We ran DFT (r2SCAN) on a (10-11)-oriented C14 MoBe2 surface (top layer Mo, then 2 Be) and found that its vacuum work function is 3.99 eV.
When Np1 O6 Sr2 V1 (P21/c) is calculated with DFT (r2SCAN), the E above hull is 56 meV/atom, the cohesive energy E_c is 6.15 eV atom⁻¹, the ρ is 6.86 g/cm^3 and the ΔE_f with SOC is -3.197 eV atom⁻¹.
When Co3 La1 O6 (C2/m) is calculated with r2SCAN+U, the number of electrons in occupied 2p states per O atom is 4.9 and the DOS-weighted average of E − E_VBM over occupied O 2p states is -3.26 eV.
We ran r2SCAN+rVV10 on Ag1 La1 Te2 (P21/c) and found that its mean Bader basin volume V_Bader of Ag is 21.5 Å³, its mean Bader basin volume V_Bader of La is 23.3 Å³ and its mean Bader basin volume V_Bader of Te is 37.1 Å³.
We ran r2SCAN+U+rVV10 on CuFeIBr3 (P1) and found that its E above hull is 91 meV/atom, its ρ is 4.52 g/cm^3 and its ΔE_f with SOC is -0.471 eV atom⁻¹.
We ran DFT (r2SCAN) on Be2 Cu1 Ga1 Se4 (I-42m) and found that its average phonon frequency of the Cu atoms is 133 1/cm, its average phonon frequency of the Be atoms is 437 1/cm, its average phonon frequency of the Ga atoms is 184 1/cm and its average phonon frequency of the Se atoms is 169 1/cm.
When Al1 Hf2 Si3 (Amm2) is calculated with DFT (r2SCAN), the incompressibility is 133 GPa.
When Cr1 O24 P6 W3 (P1) is calculated with r2SCAN+U, the G-modulus is 41.2 GPa, the Young modulus is 101 GPa, the Poisson's coefficient ν is 0.22, the ρ is 4.21 g/cm^3, the B is 59.6 GPa and the elastic anisotropy index Aᵁ is 1.6.
We ran DFT (r2SCAN) on hcp Rh (P63/mmc) and found that its mean Bader basin volume V_Bader of Rh is 13.8 Å³.
We ran r2SCAN+rVV10 on Au1 La1 S1 Sn1 (R-3m) and found that its colour parameter L* is 71, its redness (a*) is 4, its CIELAB yellow-blue coordinate b* is -4 and its CIELAB chroma C* is 6.
When Cl8 Hg3 Mg1 (R-3m) is calculated with r2SCAN+rVV10, the E above hull is 32 meV/atom, the cohesive energy E_c is 2.37 eV atom⁻¹, the ρ is 5.09 g/cm^3 and the ΔE_f with SOC is -1.150 eV atom⁻¹.
When rhombohedral germanium monotelluride (start: r²SCAN, carriers: holes) is calculated with G0W0@r2SCAN, the m_h* (G0W0, lightest direction) is 0.19 m₀, the maximum directional hole effective mass (G₀W₀) is 0.25 m₀, the assured DOS mass m_d* for holes from G₀W₀ is 0.81 m₀, the G0W0 Fermi surface complexity factor for holes is 8.0 and the assured G₀W₀ valence-band complexity factor is 8.0.